Simulation summary

crystal & space group & case & functional & remark & net magnetic moment of the defect with charge -2 [Bohr magnetons] \\
\hline
alpha-quartz SiO2 & P3221 & As on Si's site next to B on Si's site & HSE & the host may rearrange around As_Si–B_Si(-2) & 0 \\